First-principles data

CrFeY₂O₆ (P2₁/c) by r²SCAN+U → electron density of states mass 3.8 m_e, effective density of conduction states at 300 K 1.9e+20 per cm³, distance to the next conduction band of its spin 0.00 eV, distance to the conduction bottom of the other spin 1.74 eV, hole mass 3.9 m_e, hole density of states mass 4.5 m_e
K₃HgN₅O₁₁ (Pnma) by r²SCAN → electron density of states mass 18 m_e, effective density of conduction states at 300 K 1.9e+21 per cm³, distance to the next conduction band 0.00 eV, hole mass 12 m_e, hole density of states mass 12 m_e, effective density of valence states at 300 K 1e+21 per cm³
RuAs₄ (P2₁/c) by r²SCAN → electron density of states mass 0.84 m_e, effective density of conduction states at 300 K 1.9e+19 per cm³, distance to the next conduction band 0.54 eV, hole mass 0.52 m_e, hole density of states mass 0.99 m_e, effective density of valence states at 300 K 2.5e+19 per cm³
CdRb₃B₅O₁₀ (P2₁/c) by r²SCAN → electron density of states mass 0.59 m_e, effective density of conduction states at 300 K 1.1e+19 per cm³, distance to the next conduction band 0.13 eV, hole mass 6.9 m_e, hole density of states mass 8.4 m_e, effective density of valence states at 300 K 6.2e+20 per cm³
InK₂CsCl₄ (P2/m) by r²SCAN+rVV10 → electron density of states mass 0.76 m_e, effective density of conduction states at 300 K 1.7e+19 per cm³, distance to the next conduction band 0.85 eV, hole mass 5.2 m_e, hole density of states mass 7.9 m_e, effective density of valence states at 300 K 5.5e+20 per cm³
GaBr₂ (Pnna) by r²SCAN+rVV10 → electron density of states mass 0.67 m_e, effective density of conduction states at 300 K 1.4e+19 per cm³, distance to the next conduction band 0.13 eV, hole mass 2.8 m_e, hole density of states mass 4.6 m_e, effective density of valence states at 300 K 2.5e+20 per cm³
BaAsH (P2₁/m) by r²SCAN+rVV10 → electron density of states mass 0.81 m_e, effective density of conduction states at 300 K 1.8e+19 per cm³, distance to the next conduction band 0.00 eV, hole mass 0.46 m_e, hole density of states mass 0.71 m_e, effective density of valence states at 300 K 1.5e+19 per cm³
C12H11IN2S (Cc) by r²SCAN+rVV10 → electron density of states mass 5.9 m_e, effective density of conduction states at 300 K 3.6e+20 per cm³, distance to the next conduction band 0.00 eV, hole mass 3.4 m_e, hole density of states mass 7.2 m_e, effective density of valence states at 300 K 4.8e+20 per cm³